Calculated properties

Mo2N (001)/NiO (100) stack / r2SCAN+rVV10 with HSE06 band edges (remark: this method failed a lab check: a barrier's change between two metals on one substrate) / n-type barrier height 1.44 eV / p-type barrier height 3.19 eV
CuTe (001)/Y2SiO5 (11-1) stack / r2SCAN+rVV10 with HSE06 band edges (remark: this method failed a lab check: a barrier's change between two metals on one substrate) / n-type barrier height 4.15 eV / p-type barrier height 2.41 eV
TaS2 (0001)/CaWO4 (101) stack / r2SCAN+rVV10 with HSE06 band edges (remark: this method failed a lab check: a barrier's change between two metals on one substrate) / n-type barrier height 4.56 eV / p-type barrier height 1.02 eV
Pt(001) on Li2O(111) (antifluorite structure) / r2SCAN+rVV10 with HSE06 band edges / n-type barrier height 4.63 eV
Ni3Si on Si(001), with segregated Ir / r2SCAN with HSE06 band edges (remark: this method failed its lab check) / n-type barrier height 0.61 eV / p-type barrier height 0.51 eV
Ti4O5 (101)/CaF2 (111) stack / r2SCAN+rVV10 with HSE06 band edges (remark: this method failed a lab check: a barrier's change between two metals on one substrate) / n-type barrier height 1.35 eV / p-type barrier height 8.14 eV
V3B2 (201)/Ge (110) stack / r2SCAN+rVV10 with HSE06 band edges (remark: this method failed a lab check: a barrier's change between two metals on one substrate) / n-type barrier height 0.59 eV / p-type barrier height 0.09 eV
NiSi2/Si (100), with segregated Ge / r2SCAN with HSE06 band edges (remark: this method failed its lab check) / n-type barrier height 0.25 eV / p-type barrier height 0.87 eV
Ni3Sn4 (001)/Si (100) stack / r2SCAN+rVV10 with HSE06 band edges (remark: this method failed a lab check: a barrier's change between two metals on one substrate) / n-type barrier height 0.75 eV / p-type barrier height 0.37 eV
LaH2/Si (111) / r2SCAN with HSE06 band edges (remark: this method failed its lab check) / n-type barrier height 0.25 eV / p-type barrier height 0.87 eV
LaZn (110)/Li3As (0001) stack / r2SCAN+rVV10 with HSE06 band edges (remark: this method failed a lab check: a barrier's change between two metals on one substrate) / n-type barrier height -0.06 eV / p-type barrier height 1.14 eV
Fm-3m TiN(100) on P-4m2 AlInP2(100) [zincblende (110)] / r2SCAN+rVV10 with HSE06 band edges (remark: this method failed a lab check: a barrier's change between two metals on one substrate) / n-type barrier height 0.827 eV / p-type barrier height 1.36 eV
Pt_Er at the Er3Si5(0001)/Si(111) interface, impurity sheet density 1.3×10¹⁴ cm⁻² / HSE06 (remark: another sort of site lies lower; an idealized interface; the same calculation in r2SCAN failed its lab check) / electron barrier height 0.36 eV / hole Schottky barrier height 0.79 eV
Zn (0001)/NdPdBi (110) stack / r2SCAN+rVV10 with HSE06 band edges (remark: this method failed a lab check: a barrier's change between two metals on one substrate; 4f levels left out) / n-type barrier height 0.25 eV / p-type barrier height -0.03 eV
monolayer arsenene on Pt3Sn(111) / r2SCAN+rVV10 with HSE06 band edges (remark: this method failed a lab check: a barrier's change between two contacts, against spectra) / n-type barrier height 0.743 eV / p-type barrier height 1.362 eV
TiN (100)/RuTe2 (100) stack / r2SCAN+rVV10 with HSE06 band edges (remark: this method failed a lab check: a barrier's change between two metals on one substrate) / n-type barrier height -0.35 eV / p-type barrier height 1.05 eV
V on CdTe(110) / r2SCAN with HSE06 band edges (remark: this method failed a lab check: a barrier's change between two contacts on one III–V crystal; this method failed a lab check: a barrier's change between two nitrides or other such compounds on Si or Ge) / n-type barrier height -0.152 eV / p-type barrier height 1.39 eV [experimental value: V on CdTe: Schottky barrier for holes 1.07 eV]
Er3Si5 on Si(111), with segregated Ti / r2SCAN with HSE06 band edges (remark: this method failed its lab check; 4f levels left out) / n-type barrier height 0.16 eV / p-type barrier height 0.96 eV
TiGa3/Ge (100) / r2SCAN with HSE06 band edges (remark: this method failed its lab check) / n-type barrier height 0.50 eV / p-type barrier height 0.16 eV
hexagonal Co (0001)/SiC (110) (F-43m) stack / r2SCAN+rVV10 with HSE06 band edges (remark: this method failed a lab check: a barrier's change between two metals on one substrate) / n-type barrier height 0.50 eV / p-type barrier height 1.72 eV [experimental value: Co on SiC: Schottky barrier for electrons 1.4 eV (300 K, n-type, highest reported value)]
AuSn (10-10)/LaP (100) stack / r2SCAN+rVV10 with HSE06 band edges (remark: this method failed a lab check: a barrier's change between two metals on one substrate) / n-type barrier height -0.38 eV / p-type barrier height 0.45 eV
ZrAl3 (101)/MoO3 (100) stack / r2SCAN+rVV10 with HSE06 band edges (remark: this method failed a lab check: a barrier's change between two metals on one substrate) / n-type barrier height 0.201 eV / p-type barrier height 3.00 eV
Ru (0001) coating on β-gallia-type Al2O3 (100) / r2SCAN+rVV10 with HSE06 band edges / n-type barrier height 2.67 eV
Ti5Al2C3 (0001)/hexagonal CdS (10-10) stack / r2SCAN+rVV10 with HSE06 band edges (remark: this method failed a lab check: a barrier's change between two metals on one substrate) / n-type barrier height 0.58 eV / p-type barrier height 1.61 eV